| formula | symmetry | case | functional | remark | Seebeck coefficient at 300 K (doping 1e+18 per cm³) [μV/K] | Seebeck coefficient at 300 K (doping 1e+19 per cm³) [μV/K] | Seebeck coefficient at 300 K (doping 1e+20 per cm³) [μV/K] | Seebeck coefficient at 300 K (doping 1e+21 per cm³) [μV/K] |
|---|---|---|---|---|---|---|---|---|
| SiSeS | Ima2 | electrons | r2SCAN + spin-orbit coupling | - | -502 | -305 | -126 | -33 |
| strontium metatantalate (SrTa2O6) | C2/m, no. 12 | positive charge carriers (holes) | r2SCAN + spin-orbit coupling | - | 663 | 466 | 282 | 148 |
| barium bromate (Ba(BrO3)2) | C2/c, no. 15 | positive charge carriers (holes) | r2SCAN + spin-orbit coupling | The holes are so heavy that they may hop rather than move in bands, which the calculation assumes | 776 | 578 | 380 | 183 |
| TaAgCa2O6 | P2_1/m, no. 11 | positive charge carriers (holes) | r2SCAN + spin-orbit coupling | The undoped crystal's own electrons and holes change the coefficient by 10 μV/K or more up to 10¹⁸ per cm³ at 600 K and up to 10¹⁹ at 900 K, and the second set's often at heavier doping and lower temperature too. Those values, of which some even have their sign reversed, hang on the gap, and on giving electrons and holes the same relaxation time. r2SCAN usually makes a gap too narrow. HSE06 gives these bands a gap of 1.67 eV | 700 | 503 | 310 | 139 |